Pt<sub>3</sub>Au [P4/mmm, #123] by r2SCAN -> calculated band gap 0.0 eV
Cu<sub>2</sub>LaSbO<sub>2</sub>SSe [Imm2, #44] by HSE06 -> calculated band gap 2.3 eV
BeGeP<sub>2</sub> [I-42d, #122] by GW (G0W0@HSE06) -> calculated band gap 2.0 eV
Na<sub>3</sub>Np<sub>2</sub>SbTe<sub>6</sub> [C2/m, #12] by r2SCAN+rVV10 -> calculated band gap 1.3 eV